Calculated properties

Compound & Space group & Theory & Result \\
\hline
CuGe$_2$SnO$_5$ & P3m1, No. 156 & rev-vdW-DF2 & cell volume V (9 atoms) 132.8 Å³ \\
MgCrF$_5$ & Immm, No. 71 & r2SCAN+U & cell volume 175.1 Å³; number of atoms in the cell 14 \\
Na2Hf2O5 & P4/mmm & SevenNet-l3i5 (machine-learned potential) & cell volume V 129.0 Å³; number of formula units Z 1 \\
ordered In$_{0.5}$Al$_{0.5}$As$_{0.5}$Sb$_{0.5}$ & Pmm2, No. 25 & AM05 & unit cell volume (4 atoms) 114.7 Å³; volume per atom 28.67 Å³ \\
Ni4SiGe3 & Pm & GGA-PBE & unit cell volume 106.9 Å³; number of formula units Z 1 \\
In$_3$Ag$_5$ & Amm2, No. 38 & GGA-PBEsol & conventional cell volume 297.6 Å³; number of formula units Z 2; volume per atom 18.60 Å³ \\
MnNiAl$_2$ & P4/mmm, No. 123 & MACE-MPA-0 (machine-learned potential) & unit cell volume (Z = 1) 50.59 Å³ \\
BeHPO4·5H2O & P1 & r²SCAN & cell volume (22 atoms) 174.9 Å³; volume per atom 7.950 Å³ \\